{"formula": "CaSc2Pd3", "sg": "P4/mmm", "xc": "DFT (r2SCAN)", "Sc 3d electron count per atom (filled states)": 1.7, "mean energy of the filled scandium 3d states measured from the Fermi level [eV]": -2.48, "Pd 4d electron count per atom (filled states)": 9.4, "mean energy of the filled palladium 4d states measured from the Fermi level [eV]": -3.45}